Calculated properties

Task: estimate the r2SCAN+rVV10 result for O4Sn3 in P2_1/c (at T = 600 K).
Answer: lattice thermal conductivity 4.1 W/(m K), isotopically pure lattice thermal conductivity 4.2 W/(m K), lattice thermal conductivity in 100 nm grains 2.8 W/(m K), lattice thermal diffusivity 1.7 mm²/s, isochoric heat capacity 2.41 MJ/(m³ K) and heat capacity weighted anharmonic linewidth percent of frequency 2.8

Q: What does r2SCAN meta-GGA give for Mg2SiO4 in Fd-3m (at 600 K)?
A: The lattice thermal conductivity is 15 W/(m K), the isotopically pure lattice thermal conductivity is 15 W/(m K), the lattice thermal conductivity in 100 nm grains is 11 W/(m K), the lattice thermal diffusivity is 3.8 mm²/s, the isochoric heat capacity is 3.92 MJ/(m³ K) and the heat capacity weighted anharmonic linewidth percent of frequency is 2.0.

Task: estimate the r2SCAN+rVV10 result for Cu3NbSe2Te2 in Cmm2 (at T = 600 K).
Answer: lattice thermal conductivity (a) 2.6 W/(m K), lattice thermal conductivity (b) 2.5 W/(m K) and lattice thermal conductivity (c) 2.4 W/(m K)

Task: estimate the r2SCAN+rVV10 result for As2KPa in R-3m (at T = 300 K).
Answer: lattice thermal conductivity 6.2 W/(m K), isotopically pure lattice thermal conductivity 6.2 W/(m K), lattice thermal conductivity in 100 nm grains 4.2 W/(m K), lattice thermal diffusivity 4.5 mm²/s, isochoric heat capacity 1.36 MJ/(m³ K) and heat capacity weighted anharmonic linewidth percent of frequency 0.90

Q: What does r2SCAN+U give for perovskite O3TiY (at T = 600 K)?
A: The lattice thermal conductivity (a) is 3.3 W/(m K), the lattice thermal conductivity (b) is 3.2 W/(m K) and the lattice thermal conductivity (c) is 3.1 W/(m K).

Task: estimate the r2SCAN+U result for WOF3 in P212121 (at 600 K).
Answer: lattice thermal conductivity 1.4 W/(m K), isotopically pure lattice thermal conductivity 1.4 W/(m K), lattice thermal conductivity in 100 nm grains 1.3 W/(m K), lattice thermal diffusivity 0.47 mm²/s, isochoric heat capacity 2.95 MJ/(m³ K) and heat capacity weighted anharmonic linewidth percent of frequency 5.8

Q: What does r2SCAN+U give for rhombohedral Fe2Li3O12P3 (at T = 300 K)?
A: The lattice thermal conductivity (a) is 2.9 W/(m K), the lattice thermal conductivity (b) is 2.9 W/(m K) and the lattice thermal conductivity (c) is 2.9 W/(m K).

Q: What does r2SCAN meta-GGA give for OSb2Sr2Zn2 in P6_3/mmc (at T = 300 K)?
A: The lattice thermal conductivity (a) is 3.9 W/(m K), the lattice thermal conductivity (b) is 3.9 W/(m K) and the lattice thermal conductivity (c) is 2.8 W/(m K).

Task: estimate the r2SCAN meta-GGA result for CuGd3S7Si in P6_3 (at T = 600 K).
Answer: lattice thermal conductivity (a) 1.1 W/(m K), lattice thermal conductivity (b) 1.1 W/(m K) and lattice thermal conductivity (c) 1.4 W/(m K)

Task: estimate the r2SCAN meta-GGA result for Ge3Ti5 in P6_3/mcm (at T = 600 K) (remark: metallic, and in good metals electrons carry most of the heat; by r2SCAN, their part is 13 W/(m K) at 300 K; the lattice part leaves out scattering by electrons, so may be too high).
Answer: lattice thermal conductivity (a) 6.2 W/(m K), lattice thermal conductivity (b) 6.2 W/(m K) and lattice thermal conductivity (c) 9.8 W/(m K)

Task: estimate the r2SCAN meta-GGA result for NaGaO2 in R-3m (at 600 K).
Answer: lattice thermal conductivity (a) 6.8 W/(m K), lattice thermal conductivity (b) 6.8 W/(m K) and lattice thermal conductivity (c) 3.6 W/(m K)

Task: estimate the r2SCAN meta-GGA result for AuCd-type IrMo (at T = 600 K) (remark: metallic, and in good metals electrons carry most of the heat; by r2SCAN, their part is 64 W/(m K) at 300 K; the lattice part leaves out scattering by electrons, so may be too high).
Answer: lattice thermal conductivity 9.8 W/(m K), isotopically pure lattice thermal conductivity 11 W/(m K), lattice thermal conductivity in 100 nm grains 7.7 W/(m K), lattice thermal diffusivity 3.5 mm²/s, isochoric heat capacity 2.77 MJ/(m³ K) and heat capacity weighted anharmonic linewidth percent of frequency 0.81

Q: What does r2SCAN meta-GGA give for C2HN3 in Cmc21 (at 600 K)?
A: The lattice thermal conductivity (a) is 46 W/(m K) and the lattice thermal conductivity (b) is 46 W/(m K).

Q: What does r2SCAN meta-GGA give for CaZn2(PO4)2 in P-1 (at 600 K)?
A: The lattice thermal conductivity is 1.3 W/(m K), the isotopically pure lattice thermal conductivity is 1.3 W/(m K), the lattice thermal conductivity in 100 nm grains is 1.2 W/(m K), the lattice thermal diffusivity is 0.46 mm²/s, the isochoric heat capacity is 2.87 MJ/(m³ K) and the heat capacity weighted anharmonic linewidth percent of frequency is 8.0.

Task: estimate the r2SCAN meta-GGA result for Zn2PN3 in Cmc21 (at 600 K).
Answer: lattice thermal conductivity (a) 13 W/(m K), lattice thermal conductivity (b) 12 W/(m K) and lattice thermal conductivity (c) 15 W/(m K)

Q: What does r2SCAN meta-GGA give for LiO2Ta in P6_3/mmc (at T = 300 K)?
A: The lattice thermal conductivity is 27 W/(m K), the isotopically pure lattice thermal conductivity is 27 W/(m K), the lattice thermal conductivity in 100 nm grains is 18 W/(m K), the lattice thermal diffusivity is 8.1 mm²/s, the isochoric heat capacity is 3.30 MJ/(m³ K) and the heat capacity weighted anharmonic linewidth percent of frequency is 1.6.

Q: What does r2SCAN+U give for MnO6Se2 in P2_1/c (at T = 300 K)?
A: The lattice thermal conductivity (a) is 17 W/(m K), the lattice thermal conductivity (b) is 7.3 W/(m K) and the lattice thermal conductivity (c) is 12 W/(m K).

Q: What does r2SCAN meta-GGA give for Fe2SSe3 in Pm (at T = 300 K)?
A: The lattice thermal conductivity (a) is 20 W/(m K), the lattice thermal conductivity (b) is 28 W/(m K) and the lattice thermal conductivity (c) is 20 W/(m K).

Task: estimate the r2SCAN meta-GGA result for F3ORu in P2_12_12_1 (at T = 600 K).
Answer: lattice thermal conductivity 2.1 W/(m K), isotopically pure lattice thermal conductivity 2.1 W/(m K), lattice thermal conductivity in 100 nm grains 1.8 W/(m K), lattice thermal diffusivity 0.65 mm²/s, isochoric heat capacity 3.18 MJ/(m³ K) and heat capacity weighted anharmonic linewidth percent of frequency 3.3

Q: What does r2SCAN meta-GGA give for 18H-CSi (at T = 600 K)?
A: The lattice thermal conductivity is 150 W/(m K), the isotopically pure lattice thermal conductivity is 150 W/(m K), the lattice thermal conductivity in 100 nm grains is 61 W/(m K), the lattice thermal diffusivity is 44 mm²/s, the isochoric heat capacity is 3.33 MJ/(m³ K) and the heat capacity weighted anharmonic linewidth percent of frequency is 0.37.

Task: estimate the r2SCAN meta-GGA result for Ca2LaO6Ru in P-1 (at T = 300 K).
Answer: lattice thermal conductivity (a) 2.6 W/(m K), lattice thermal conductivity (b) 2.4 W/(m K) and lattice thermal conductivity (c) 2.9 W/(m K)

Q: What does r2SCAN meta-GGA give for AuCuIn2S4 in Fmm2 (at T = 300 K)?
A: The lattice thermal conductivity (a) is 4.6 W/(m K), the lattice thermal conductivity (b) is 2.2 W/(m K) and the lattice thermal conductivity (c) is 1.7 W/(m K).

Task: estimate the r2SCAN meta-GGA result for MnS3Y in Pnma (at T = 600 K).
Answer: lattice thermal conductivity 1.0 W/(m K), isotopically pure lattice thermal conductivity 1.0 W/(m K), lattice thermal conductivity in 100 nm grains 0.95 W/(m K), lattice thermal diffusivity 0.50 mm²/s, isochoric heat capacity 2.07 MJ/(m³ K) and heat capacity weighted anharmonic linewidth percent of frequency 7.0

Task: estimate the r2SCAN meta-GGA result for IrLaO6Rh in P-31c (at T = 300 K).
Answer: lattice thermal conductivity 5.0 W/(m K), isotopically pure lattice thermal conductivity 5.0 W/(m K), lattice thermal conductivity in 100 nm grains 3.9 W/(m K), lattice thermal diffusivity 2.1 mm²/s, isochoric heat capacity 2.37 MJ/(m³ K) and heat capacity weighted anharmonic linewidth percent of frequency 1.2

Q: What does r2SCAN+rVV10 give for InRbS2 in I4/mcm (at T = 300 K)?
A: The lattice thermal conductivity (a) is 2.2 W/(m K), the lattice thermal conductivity (b) is 2.2 W/(m K) and the lattice thermal conductivity (c) is 5.8 W/(m K).

Q: What does r2SCAN meta-GGA give for Mg2Al3CrS8 in R-3m (at 600 K)?
A: The lattice thermal conductivity is 5.8 W/(m K), the isotopically pure lattice thermal conductivity is 5.9 W/(m K), the lattice thermal conductivity in 100 nm grains is 4.0 W/(m K), the lattice thermal diffusivity is 2.8 mm²/s, the isochoric heat capacity is 2.12 MJ/(m³ K) and the heat capacity weighted anharmonic linewidth percent of frequency is 2.5.

Q: What does r2SCAN meta-GGA give for Sr2LaSbO6 in P21/c (at 300 K)?
A: The lattice thermal conductivity is 2.3 W/(m K), the isotopically pure lattice thermal conductivity is 2.3 W/(m K), the lattice thermal conductivity in 100 nm grains is 1.8 W/(m K), the lattice thermal diffusivity is 1.0 mm²/s, the isochoric heat capacity is 2.26 MJ/(m³ K) and the heat capacity weighted anharmonic linewidth percent of frequency is 3.3.

Q: What does r2SCAN meta-GGA give for AuLaO3 in P2_1/m (at T = 600 K)?
A: The lattice thermal conductivity (a) is 3.8 W/(m K), the lattice thermal conductivity (b) is 6.6 W/(m K) and the lattice thermal conductivity (c) is 4.9 W/(m K).

Task: estimate the r2SCAN+rVV10 result for GaNOSn in Pca2_1 (at T = 300 K).
Answer: lattice thermal conductivity 24 W/(m K), isotopically pure lattice thermal conductivity 25 W/(m K), lattice thermal conductivity in 100 nm grains 7.7 W/(m K), lattice thermal diffusivity 12 mm²/s, isochoric heat capacity 2.06 MJ/(m³ K) and heat capacity weighted anharmonic linewidth percent of frequency 0.57

Q: What does r2SCAN+U give for CeH2CP2O6 in C2/m (at T = 300 K)?
A: The lattice thermal conductivity (a) is 3.5 W/(m K), the lattice thermal conductivity (b) is 4.7 W/(m K) and the lattice thermal conductivity (c) is 4.6 W/(m K).

Task: estimate the r2SCAN meta-GGA result for Mg2O6SnTi in R3 (at T = 600 K).
Answer: lattice thermal conductivity 4.9 W/(m K), isotopically pure lattice thermal conductivity 4.9 W/(m K), lattice thermal conductivity in 100 nm grains 3.7 W/(m K), lattice thermal diffusivity 1.4 mm²/s, isochoric heat capacity 3.59 MJ/(m³ K) and heat capacity weighted anharmonic linewidth percent of frequency 3.5

Task: estimate the r2SCAN meta-GGA result for DyPS4 in I4_1/acd (at T = 600 K).
Answer: lattice thermal conductivity 0.87 W/(m K), isotopically pure lattice thermal conductivity 0.87 W/(m K), lattice thermal conductivity in 100 nm grains 0.70 W/(m K), lattice thermal diffusivity 0.50 mm²/s, isochoric heat capacity 1.74 MJ/(m³ K) and heat capacity weighted anharmonic linewidth percent of frequency 6.8